DFT-r2SCAN gives Ti4Ir5Al [P4/mmm] an unscreened Drude plasma frequency ħω_p of 4.96 eV, an unscreened plasma energy (minimum over polarisation directions) of 1.55 eV, a lowest-energy plasmon of 16.54 eV, an αs (opaque sample) of 43 %, a daylight transmission at 10 nm thickness of 23 % and a bandwidth of hyperbolic dispersion of 0.12 eV.
DFT-r2SCAN predicts that CaSO4 [P6422] (at 600 K) has a lattice thermal conductivity of 1.5 W/mK, a phonon thermal conductivity of the isotopically pure crystal of 1.5 W/mK, a lattice thermal conductivity including grain-boundary scattering (100 nm grains) of 1.4 W/mK, a thermal diffusivity of the lattice of 0.63 mm²/s and a volumetric specific heat at constant volume of 2.41 MJ/(m³ K).
r2SCAN with HSE06 band edges gives F on O's site in AgAuO2 [P21/c] an emission linewidth at room temperature for hole capture by the 0 charge state of 0.41 eV.
HISS predicts that LaCoPoO6 [P312] ((0001) in-plane biaxial strain of +4.5%, no out-of-plane cell relaxation) has a theoretical band-gap energy of 3.12 eV.
r2SCAN+rVV10 gives Tl5AuCl4 [I4/m] a mean energy of the filled chlorine 3p states measured from the valence band edge of -3.42 eV.
r2SCAN and r2SCAN+rVV10 gives defect chalcopyrite ZnAl2Te4 (remark: signs depend on the cell's orientation) a Pockels coefficient r41 of -3.17 pm/V, a Pockels coefficient r63 of -3.05 pm/V, a Pockels coefficient r51 of 0.43 pm/V and a Pockels coefficient r13 of 0.34 pm/V.
DFT-r2SCAN gives Y5Pt2In [I4/mcm] an average atomic basin volume of yttrium from Bader analysis of 18.8 Å³, an average atomic basin volume of platinum from Bader analysis of 34.0 Å³ and an average atomic basin volume of indium from Bader analysis of 45.3 Å³.
DFT-r2SCAN gives the (001) surface of Sc2GaSi [Amm2] an E_surf of 1.10 J/m2.